Q: What does r²SCAN give for Cr4CeSe8 (space group R-3m)?
A: The volume is 23.6 Å^3/atom.

Task: estimate the r²SCAN+rVV10 result for the (001) facet of La5CaTe6 (space group C2/m) (terminated by half a layer of CaLa2 over 3 Te).
Answer: shift of the outer La atoms toward the vacuum, relative to the slab midplane -0.48 Å and shift of the outer Ca atoms toward the vacuum, relative to the slab midplane -0.39 Å

Q: What does optPBE-vdW give for Cr2Ni (space group Fd-3m) (on the lattice of Cr2Ir)?
A: The density of states N(E) averaged over approximately EF ± 0.2 eV is 1.129 states/eV per atom and the maximum atom-resolved spin moment is 0.000 Bohr magnetons.

Task: estimate the r²SCAN result for Bi4AgF13 (space group I-4).
Answer: energy above the hull (EAH) 0.0 meV per atom, cohesive energy 3.76 eV per atom, ρ 7.91 g/cc and formation energy with SOC -2.327 eV per atom

Task: estimate the r²SCAN+rVV10 result for Sn3Bi2Te6 (space group C2/m).
Answer: shear modulus 24 GPa and elastic modulus (E) 57 GPa

Task: estimate the r²SCAN result for Zr2Y2O7 (space group C2/m).
Answer: F_vib(50 K) 62 meV per atom, F_vib(100 K) 60 meV per atom, F_vib(200 K) 50 meV per atom, F_vib(298 K) 32 meV per atom, F_vib(600 K) -61 meV per atom and F_vib(1000 K) -240 meV per atom

Q: What does r²SCANh give for W2SrBaO2N4 (space group Pc)?
A: The volume is 13.7 Å^3/atom.

Task: estimate the HSE06 + spin-orbit coupling result for GaP0.25Sb0.75/ZnSe0.625Te0.375 on InP(110).
Answer: VBO (GaP0.25Sb0.75 relative to ZnSe0.625Te0.375) 1.021 eV, theoretical bandgap of GaP0.25Sb0.75 0.861 eV and theoretical bandgap of ZnSe0.625Te0.375 1.740 eV

Task: estimate the r²SCAN result for Al4Ta2La (space group I4/mmm).
Answer: average QTAIM atomic volume of La 21.4 Å³, average QTAIM atomic volume of Ta 21.1 Å³ and average QTAIM atomic volume of Al 17.9 Å³

Q: What does SevenNet-0+D3(BJ) (machine-learned potential) give for VTiZr2S8 (space group P-3m1)?
A: The volume is 19.4 Å^3/atom.

Q: What does r²SCAN+rVV10 give for InCdDyCl6 (space group P-31c)?
A: The main component Vzz of the EFG tensor at Cl is -5.51 ×10²¹ V/m², the Cl quadrupolar asymmetry parameter ηQ is 0.65, the Cl quadrupolar coupling constant CQ (absolute value) is 10.9 MHz and the highest pure quadrupole resonance frequency of chlorine is 5.82 MHz.

Q: What does r²SCAN+rVV10 give for ScN(100) [Fm-3m] covered by SmRh(100) [Pm-3m] (remark: this method failed a lab check: work of separation)?
A: The work of separation is 2.41 J/m2.

Q: What does HSE06 give for the complex formed by aluminum replacing hafnium and silicon replacing hafnium (Al_Hf–Si_Hf) in monoclinic HfO2 (remark: some electrons of Al_Hf–Si_Hf(-3) may be the host's own; shallow levels aren't counted)?
A: The most negative stable charge state is -3 e.

Q: What does r²SCAN give for SrPd2Zn (space group R-3m)?
A: The bulk modulus B0 is 89 GPa.

Q: What does r²SCAN give for CuV7 (space group Im-3m)?
A: The density of states N(E) averaged over approximately EF ± 0.2 eV is 1.300 states/eV per atom.

Task: estimate the r²SCAN+rVV10 result for Ge4Te3Se (space group P2/c).
Answer: mean energy of the filled tellurium 5p states measured from the valence band edge -3.33 eV, Se 4p PDOS per atom integrated over occupied states 4.3 and mean energy of the filled selenium 4p states measured from the valence band edge -3.64 eV

Task: estimate the r²SCAN result for the (10-10) facet of Ca9Ge3N2 (space group P-3m1) (terminated by CaGe over 2 Ca and, on the other side, terminated by 2 Ca over CaGeN, 2 Ca and CaGeN).
Answer: mean specific surface energy 0.78 J/m2 and average isotropic surface stress (positive = tensile) -0.1 N/m

Task: estimate the optB86b-vdW result for Au2BaAs2 (space group P2_1/m).
Answer: density of states N(E) averaged over approximately EF ± 0.2 eV 0.383 states/eV per atom

Q: What does r²SCAN give for PtRu2 (space group I4/mmm)?
A: The Ru quadrupolar asymmetry parameter ηQ is 0.00.

Q: What does r²SCAN give for Pt9NiZr2 (space group P4/mmm)?
A: The highest pure quadrupole resonance frequency of nickel is 1.85 MHz.

Task: estimate the WC result for SnCd2Pb2Se5 (space group R3m) (R3m site ordering, fraction of unlike pairs = 12%) (remark: doubtful: it includes the strain energy of another functional's geometry).
Answer: enthalpy of formation -0.54 eV per atom

Q: What does PBEsol give for Au9Na7S8 (space group C2)?
A: The enthalpy of formation is -0.56 eV per atom.

Task: estimate the r²SCAN+D3(BJ) result for GaCuIr2 (space group Fm-3m).
Answer: density of states N(E) averaged over approximately EF ± 0.2 eV 0.898 states/eV per atom and average vF 4.101 10⁵ m/s

Measurements on Ni3P (I-4) find a formation enthalpy of -200.2 kJ/mol (298 K, relative to white phosphorus).
Q: What does r²SCAN give for Ni3P (space group Pm-3m)?
A: The enthalpy of formation is -0.23 eV per atom.